Crystal  Space group  Functional  Result
Y₅Al₂As  #140  DFT (r2SCAN)  interband ε2 at 0.5 eV 44; interband ε2 at 0.75 eV 26; interband ε2 at 1 eV 30; interband ε2 at 1.25 eV 30; interband ε2 at 1.5 eV 26; interband ε2 at 2 eV 14
HfIr₂Au  #123  DFT (r2SCAN)  interband ε2 at 3 eV 31; interband ε2 at 5 eV 12
BiScS₂  #166  DFT (r2SCAN)  interband ε2 at 3 eV 11; interband ε2 at 5 eV 6.6
NdPt3B  P4mm  DFT (r2SCAN)  interband ε2 at 0.5 eV 10; interband ε2 at 0.75 eV 20; interband ε2 at 1 eV 34; interband ε2 at 1.25 eV 38; interband ε2 at 1.5 eV 36; interband ε2 at 2 eV 35
SrMgAu₂Zn₂  #164  DFT (r2SCAN)  interband ε2 at 3 eV 12; interband ε2 at 5 eV 4.0
GaAl₅  #164  DFT (r2SCAN)  interband ε2 at 3 eV 6.7; interband ε2 at 5 eV 1.3
Ba3Pd8Pt  R-3m  DFT (r2SCAN)  interband ε2 at 0.5 eV 40; interband ε2 at 0.75 eV 27; interband ε2 at 1 eV 26; interband ε2 at 1.25 eV 27; interband ε2 at 1.5 eV 27; interband ε2 at 2 eV 18
Y₅PTe₅  #12  r2SCAN+rVV10  interband ε2 at 3 eV 7.3; interband ε2 at 5 eV 8.2